crystal; symmetry; method; remark; ratio of bulk to shear moduli (K/G); longitudinal elastic wave velocity (vl) [km/s]; transverse sound velocity [km/s]; mean acoustic wave velocity [km/s]; ΘD [K]; theoretical minimum κL [W/m·K]
Ti₂Co₅GaB₂; P4/mbm; r²SCAN; metallic, and in good metals electrons carry most of the heat; 1.78; 7.21; 4.08; 4.54; 618; 1.8
Rb2LiAsO4; Cmc21; r²SCAN; -; 2.86; 3.81; 1.86; 2.09; 243; 0.64
Ca₂RhIrGa; Imm2; r²SCAN; metallic, and in good metals electrons carry most of the heat; 2.37; 4.47; 2.32; 2.60; 283; 0.68
Ba₃Fe₂RhO₉; P3̄m1; r²SCAN+U; -; 2.01; 5.97; 3.27; 3.64; 460; 1.3
Rh₅Zn₂SiB₂; P4/mbm; r²SCAN; metallic, and in good metals electrons carry most of the heat; 2.61; 6.14; 3.09; 3.47; 450; 1.3
RhPt₂Zn₆; C2/m; r²SCAN; metallic, and in good metals electrons carry most of the heat; 2.67; 4.33; 2.17; 2.43; 301; 0.83
Ga₂SeS₂; I4₁md; r²SCAN+rVV10; -; 1.45; 4.06; 2.44; 2.70; 277; 0.59
HfMn₂; P6₃/mmc; r²SCAN; -; 1.01; 4.43; 2.89; 3.17; 376; 0.90
C14H14O3; P-1; r²SCAN+rVV10; -; 2.24; 3.85; 2.04; 2.28; 335; 1.1
Ca₂Rh₃ZnGa₄; P4̄m2; r²SCAN; metallic, and in good metals electrons carry most of the heat; 4.78; 4.34; 1.75; 1.99; 225; 0.63
Sr₆MgRu₂O₁₂; C2/m; r²SCAN; -; 1.73; 6.36; 3.63; 4.03; 501; 1.3
Mn₂FeCo₂IrAl₂; P4̄m2; r²SCAN; metallic, and in good metals electrons carry most of the heat; 1.55; 5.82; 3.42; 3.79; 488; 1.3
Zr3InN; P4/mbm; r²SCAN; metallic, and in good metals electrons carry most of the heat; 2.72; 5.45; 2.71; 3.04; 343; 0.87
CaIrPdGe2; I-4m2; r²SCAN; metallic, and in good metals electrons carry most of the heat; 2.78; 4.24; 2.09; 2.35; 265; 0.68
SrCu₉Sn₄; I4/mcm; r²SCAN; metallic, and in good metals electrons carry most of the heat; 1.91; 4.62; 2.57; 2.86; 335; 0.84
ZnMoF₅; P2₁/c; r²SCAN+U; -; 0.96; 3.15; 2.08; 2.27; 283; 0.71
Sc2TeSe2; Immm; r²SCAN+rVV10; -; 1.52; 4.41; 2.61; 2.89; 288; 0.60
Mg(VO)₂(PO₄)₂; C2/m; r²SCAN+U; -; 1.77; 6.38; 3.62; 4.03; 521; 1.4
IrGeAs; P2₁/c; r²SCAN; -; 1.49; 5.36; 3.19; 3.53; 408; 0.99
AgZn₇Al₁₂; R3̄; r²SCAN; metallic, and in good metals electrons carry most of the heat; 12.6; 4.38; 1.17; 1.34; 157; 0.58
DyTaO4; P2/c; r²SCAN; -; 2.10; 5.41; 2.92; 3.26; 421; 1.2
MnGa₂TeS₃; P1; r²SCAN; -; 1.89; 4.16; 2.32; 2.58; 265; 0.58
Sr₃AlBi₃; Cmce; r²SCAN+rVV10; -; 1.85; 3.13; 1.75; 1.95; 176; 0.34
HfZrS₃; C2/m; r²SCAN; metallic, and in good metals electrons carry most of the heat; 1.66; 5.10; 2.95; 3.27; 358; 0.82